{"formula": "amorphous Sn58Ga22Al20 oxide", "xc": "r²SCAN+rVV10", "remark": "a learned potential made the glass", "clamped-ion relative permittivity": 3.92, "relative permittivity ε_r (static)": 14.0}
{"formula": "amorphous tantalum hafnium scandium oxide (Ta0.37Hf0.36Sc0.27O2.05)", "xc": "r²SCAN+rVV10", "remark": "a learned potential made the glass", "clamped-ion relative permittivity": 4.27, "relative permittivity ε_r (static)": 18.8}
{"formula": "amorphous ZTO (Sn:Zn = 66:34)", "xc": "r²SCAN+rVV10", "remark": "a learned potential made the glass", "clamped-ion relative permittivity": 4.28, "relative permittivity ε_r (static)": 14.0}
{"formula": "amorphous Ge-Se-As (32 at.% Se and 24 at.% As, balance Ge)", "xc": "r²SCAN+rVV10", "remark": "a learned potential made the glass", "clamped-ion relative permittivity": 13.4, "relative permittivity ε_r (static)": 19.7}
{"formula": "amorphous Si21.2O57.9Ca6.7Mg3.6Na8.1Li2.4", "xc": "r²SCAN+rVV10", "remark": "a learned potential made the glass", "clamped-ion relative permittivity": 2.42, "relative permittivity ε_r (static)": 7.13}
{"formula": "amorphous (Zr0.77Ti0.23)O2", "xc": "r²SCAN+rVV10", "remark": "a learned potential made the glass", "clamped-ion relative permittivity": 5.06, "relative permittivity ε_r (static)": 25.8}
{"formula": "amorphous Zr-Ba-O (cation ratio Zr:Ba = 81:19)", "xc": "r²SCAN+rVV10", "remark": "a learned potential made the glass", "clamped-ion relative permittivity": 4.31, "relative permittivity ε_r (static)": 23.4}